Simulation summary

r2SCAN predicts that HfTi2ZnN (P4/mmm) has a total DOS at the Fermi energy calculated with SOC of 0.53 per eV per atom and a cohesive energy including spin-orbit coupling of 5.24 eV atom⁻¹.

r2SCAN+rVV10 gives SiAsTe3 (R-3) a per-atom electron population of the occupied Te(5s) states of 1.8, an occupied Te 5s band center relative to the valence band maximum of -11.23 eV, a per-atom electron population of the occupied Te(5p) states of 4.2 and an occupied Te 5p band center relative to the valence band maximum of -2.83 eV.